Computed values

strontium calcium bromide SrCaBr4 in P2/m by r²SCAN+rVV10 shifted to the HSE06 gap -> refractive index in the long-wavelength limit 1.75, optical dielectric constant 3.07, 589 nm refractive index 1.78, long-wavelength birefringence 0.031, birefringence (λ = 589 nm) 0.033, Abbe value 35
intermetallic Mg3Rh3In2 in Pmmm by DFT-r2SCAN -> stiffness coefficient c11 193 GPa, stiffness coefficient c12 59.8 GPa, stiffness coefficient c13 105 GPa, stiffness coefficient c22 187 GPa, stiffness coefficient c23 90.3 GPa, stiffness coefficient c33 121 GPa
intermetallic Y3In in Pm-3m by DFT-r2SCAN -> absorption cross section per unit volume of a small sphere in water from 400 to 700 nm 26 μm²/μm³, absorption cross section per unit volume of a small sphere in water from 700 to 1350 nm 4.3 μm²/μm³
intermetallic Sr2RhAuAl4 in Amm2 by DFT-r2SCAN -> atomic volume 22.7 Å³/atom